Simulation summary

According to r²SCAN+U, Ba5Y8Mn4O21 (No. 87) has a √⟨u²⟩ per Cartesian component for Ba at 298 K of 0.087 Å, a √⟨u²⟩ per Cartesian component for Y at 298 K of 0.065 Å, a √⟨u²⟩ per Cartesian component for Mn at 298 K of 0.072 Å and a √⟨u²⟩ per Cartesian component for O at 298 K of 0.088 Å.

At the DFT-r2SCAN level, Sr4N2S (No. 63) shows a √⟨u²⟩ per Cartesian component for Sr at 298 K of 0.098 Å, a √⟨u²⟩ per Cartesian component for N at 298 K of 0.110 Å and a √⟨u²⟩ per Cartesian component for S at 298 K of 0.109 Å.

At the DFT-r2SCAN level, VAsO4 (No. 14) shows a √⟨u²⟩ per Cartesian component for V at 298 K of 0.074 Å, a √⟨u²⟩ per Cartesian component for As at 298 K of 0.069 Å and a √⟨u²⟩ per Cartesian component for O at 298 K of 0.096 Å.

At the DFT-r2SCAN level, BaAuSeF (Cmme) shows a √⟨u²⟩ per Cartesian component for Ba at 298 K of 0.108 Å, a √⟨u²⟩ per Cartesian component for Au at 298 K of 0.143 Å, a √⟨u²⟩ per Cartesian component for Se at 298 K of 0.121 Å and a √⟨u²⟩ per Cartesian component for F at 298 K of 0.122 Å.

At the r²SCAN+U level, CoB4O7 (Cmcm) shows a √⟨u²⟩ per Cartesian component for Co at 298 K of 0.066 Å, a √⟨u²⟩ per Cartesian component for B at 298 K of 0.057 Å and a √⟨u²⟩ per Cartesian component for O at 298 K of 0.060 Å.

According to r²SCAN+rVV10, ordered Mg0.5Zn0.5Te (No. 156) has a √⟨u²⟩ per Cartesian component for Mg at 298 K of 0.137 Å, a √⟨u²⟩ per Cartesian component for Zn at 298 K of 0.133 Å and a √⟨u²⟩ per Cartesian component for Te at 298 K of 0.119 Å.

At the DFT-r2SCAN level, post-perovskite calcium stannate shows a √⟨u²⟩ per Cartesian component for Ca at 298 K of 0.078 Å, a √⟨u²⟩ per Cartesian component for Sn at 298 K of 0.057 Å and a √⟨u²⟩ per Cartesian component for O at 298 K of 0.072 Å.

At the DFT-r2SCAN level, GdOF (R-3m) shows a √⟨u²⟩ per Cartesian component for Gd at 298 K of 0.064 Å, a √⟨u²⟩ per Cartesian component for O at 298 K of 0.076 Å and a √⟨u²⟩ per Cartesian component for F at 298 K of 0.089 Å.

According to DFT-r2SCAN, LaEr3S6 (P21/m) has a √⟨u²⟩ per Cartesian component for La at 298 K of 0.081 Å, a √⟨u²⟩ per Cartesian component for Er at 298 K of 0.084 Å and a √⟨u²⟩ per Cartesian component for S at 298 K of 0.086 Å.

According to r²SCAN+rVV10, GaGeS (No. 166) has a √⟨u²⟩ per Cartesian component for Ga at 298 K of 0.105 Å, a √⟨u²⟩ per Cartesian component for Ge at 298 K of 0.108 Å and a √⟨u²⟩ per Cartesian component for S at 298 K of 0.105 Å.

At the DFT-r2SCAN level, ScNi2Si3 (No. 139) shows a √⟨u²⟩ per Cartesian component for Sc at 298 K of 0.075 Å, a √⟨u²⟩ per Cartesian component for Ni at 298 K of 0.066 Å and a √⟨u²⟩ per Cartesian component for Si at 298 K of 0.073 Å.

At the DFT-r2SCAN level, Li8GeO6 (No. 185) shows a √⟨u²⟩ per Cartesian component for Li at 298 K of 0.103 Å, a √⟨u²⟩ per Cartesian component for Ge at 298 K of 0.065 Å and a √⟨u²⟩ per Cartesian component for O at 298 K of 0.081 Å.

According to DFT-r2SCAN, BiAlIrO6 (No. 163) has a √⟨u²⟩ per Cartesian component for Bi at 298 K of 0.079 Å, a √⟨u²⟩ per Cartesian component for Al at 298 K of 0.069 Å, a √⟨u²⟩ per Cartesian component for Ir at 298 K of 0.059 Å and a √⟨u²⟩ per Cartesian component for O at 298 K of 0.082 Å.

According to DFT-r2SCAN, Cu2GaAlSe4 (No. 121) has a √⟨u²⟩ per Cartesian component for Cu at 298 K of 0.127 Å, a √⟨u²⟩ per Cartesian component for Ga at 298 K of 0.098 Å, a √⟨u²⟩ per Cartesian component for Al at 298 K of 0.096 Å and a √⟨u²⟩ per Cartesian component for Se at 298 K of 0.095 Å.

At the DFT-r2SCAN level, TiAuIn (No. 216) shows a √⟨u²⟩ per Cartesian component for Ti at 298 K of 0.076 Å, a √⟨u²⟩ per Cartesian component for Au at 298 K of 0.076 Å and a √⟨u²⟩ per Cartesian component for In at 298 K of 0.081 Å.

According to DFT-r2SCAN, Cu4P3Se4 (No. 2) has a √⟨u²⟩ per Cartesian component for Cu at 298 K of 0.155 Å, a √⟨u²⟩ per Cartesian component for P at 298 K of 0.094 Å and a √⟨u²⟩ per Cartesian component for Se at 298 K of 0.106 Å.

At the r²SCAN+U level, cesium hexachlorouranate(IV) (No. 164) shows a √⟨u²⟩ per Cartesian component for Cs at 298 K of 0.188 Å, a √⟨u²⟩ per Cartesian component for U at 298 K of 0.140 Å and a √⟨u²⟩ per Cartesian component for Cl at 298 K of 0.193 Å.

At the DFT-r2SCAN level, alpha-cadmium chromate shows a √⟨u²⟩ per Cartesian component for Cd at 298 K of 0.102 Å, a √⟨u²⟩ per Cartesian component for Cr at 298 K of 0.091 Å and a √⟨u²⟩ per Cartesian component for O at 298 K of 0.120 Å.

According to r²SCAN+rVV10, Na2ZnBr4 (No. 62) has a √⟨u²⟩ per Cartesian component for Na at 298 K of 0.187 Å, a √⟨u²⟩ per Cartesian component for Zn at 298 K of 0.162 Å and a √⟨u²⟩ per Cartesian component for Br at 298 K of 0.171 Å.

According to r²SCAN+U+rVV10, CsVI3 (P63/mmc) has a √⟨u²⟩ per Cartesian component for Cs at 298 K of 0.195 Å, a √⟨u²⟩ per Cartesian component for V at 298 K of 0.136 Å and a √⟨u²⟩ per Cartesian component for I at 298 K of 0.155 Å.

At the DFT-r2SCAN level, L12 TiPd3 shows a √⟨u²⟩ per Cartesian component for Ti at 298 K of 0.077 Å and a √⟨u²⟩ per Cartesian component for Pd at 298 K of 0.069 Å.

At the DFT-r2SCAN level, Ba2Bi2Si4O13 (C2/c) shows a √⟨u²⟩ per Cartesian component for Ba at 298 K of 0.094 Å, a √⟨u²⟩ per Cartesian component for Bi at 298 K of 0.081 Å, a √⟨u²⟩ per Cartesian component for Si at 298 K of 0.077 Å and a √⟨u²⟩ per Cartesian component for O at 298 K of 0.104 Å.

At the DFT-r2SCAN level, magnesium tantalate (No. 136) shows a √⟨u²⟩ per Cartesian component for Mg at 298 K of 0.074 Å, a √⟨u²⟩ per Cartesian component for Ta at 298 K of 0.077 Å and a √⟨u²⟩ per Cartesian component for O at 298 K of 0.073 Å.

According to r²SCAN+U, SrMn(BO3)2 (No. 148) has a √⟨u²⟩ per Cartesian component for Sr at 298 K of 0.085 Å, a √⟨u²⟩ per Cartesian component for Mn at 298 K of 0.060 Å, a √⟨u²⟩ per Cartesian component for B at 298 K of 0.071 Å and a √⟨u²⟩ per Cartesian component for O at 298 K of 0.083 Å.